Calculations on GdDyS2Br2 (space group Pmm2) with r2SCAN+rVV10 yield an electron mass parallel to the b-axis of 3.9 m₀, a conduction-band effective mass along a of 6.7 m₀ and an electron effective mass along the c axis of 24 m₀.
With r2SCAN+rVV10, we obtain for Cs2GaSb2 (space group Pnma) a phonon free energy at 50 K of 14 meV atom⁻¹, a phonon free energy at 100 K of 3 meV atom⁻¹, a phonon free energy at 200 K of -33 meV atom⁻¹, a phonon free energy at 298 K of -81 meV atom⁻¹, a phonon free energy at 600 K of -273 meV atom⁻¹ and a phonon free energy at 1000 K of -587 meV atom⁻¹.
Calculations on AgAl7 (space group P-1) with r2SCAN meta-GGA yield a Bader partial charge averaged over Ag sites of -1.12 e and a Bader partial charge averaged over Al sites of 0.16 e.
Calculations on lacunar spinel GaTi4S8 with r2SCAN meta-GGA yield a magnetic moment per atom of 0.00 μB per atom.
Calculations on amorphous silicon aluminum hafnium oxynitride (Al/(Si+Al+Hf) = 0.31, Hf/(Si+Al+Hf) = 0.29, N/(N+O) = 0.1) with r2SCAN+rVV10 (remark: a learned potential made the glass; this method failed its lab check; its conductivities tend to be low) yield an Allen–Feldman (AF) thermal conductivity at T = 300 K of 0.752 W/(m·K) and a thermal diffusivity a (T = 300 K) of 0.348 mm²/s.
Calculations on Ba5Sr (space group Cmmm) with r2SCAN meta-GGA yield a Sr-site Vzz of 1.17 ×10²¹ V/m², a Sr quadrupolar asymmetry parameter ηQ of 0.44, an absolute value of the nuclear quadrupole coupling constant of strontium of 8.62 MHz and a highest ν_NQR(Sr) of 1.41 MHz.
With r2SCAN+rVV10, we obtain for Cs2LiIrCl6 (space group P-3m1) a ΔHf of -1.75 eV per atom.
Calculations on SnPtS4 (space group Imma) with r2SCAN meta-GGA yield a computed minimum direct band gap of 1.407 eV.
Calculations on Y2SiSe (space group R-3m) with r2SCAN meta-GGA yield an atomic volume of 24.9 Å^3/atom.
Calculations on Be2AlNbO6 (space group R-3) with r2SCAN meta-GGA yield a first-step gravimetric water uptake from ice, relative to the starting solid of 15.4 %.
With r2SCAN meta-GGA, we obtain for Ca6RhAg2 (space group P-62m) a 3d-projected local density of states at the Fermi level per eV per calcium atom of 0.32, a 4d-projected local density of states at the Fermi level per eV per rhodium atom of 0.20 and a 4d-projected local density of states at the Fermi level per eV per silver atom of 0.018.
With r2SCAN meta-GGA, we obtain for Zr3Ni2Zn9 (space group Immm) an unscreened free-carrier plasma energy ħω_p of 3.27 eV, a smallest principal value of unscreened ħω_p of 2.22 eV, a lowest volume plasmon energy Ep of 14.97 eV, a localized surface plasmon resonance quality factor −ε1/ε2 at 633 nm of 0.12, a total solar absorptance of an opaque surface of 40 % and a visible light transmission (VLT) through a 10 nm film of 28 %.
Calculations on CoAl2O4 (cobalt aluminate) (space group Fd-3m) (start: r²SCAN) with spin-polarised G0W0 from r2SCAN (with r2SCAN+U's spin-orbit coupling added) yield a G0W0 quasiparticle band gap including spin-orbit coupling (r2SCAN starting point) of 5.02 eV, a conduction band edge spin splitting (r2SCAN+G0W0 with SOC) of 0.00 eV and an onset of unoccupied d states measured from the conduction band bottom (G0W0+SOC, r2SCAN starting point) of 0.08 eV.
With r2SCAN+U, we obtain for Li4NiRuO6 (space group C2) an E above hull of 1 meV atom⁻¹ and a D_calc of 4.54 g cm⁻³.
Calculations on ZrMo2O8 (space group P-31c) with r2SCAN+rVV10 yield a ΔHf of -2.54 eV per atom.
With r2SCAN + spin-orbit coupling, we obtain for holes in SrLaAlS4 (space group P21/m) a Seebeck coefficient (1e+18 cm⁻³ doping, 900 K) of 676 μV K⁻¹, a Seebeck coefficient (1e+19 cm⁻³ doping, 900 K) of 478 μV K⁻¹, a Seebeck coefficient (1e+20 cm⁻³ doping, 900 K) of 281 μV K⁻¹ and a Seebeck coefficient (1e+21 cm⁻³ doping, 900 K) of 97 μV K⁻¹.